DFT results

Calculations on CdSmPd intermetallic (P6̄2m, hexagonal) with PBEsol yield a cell volume V (9 atoms) of 200.1 Å³ and a volume per atom of 22.24 Å³.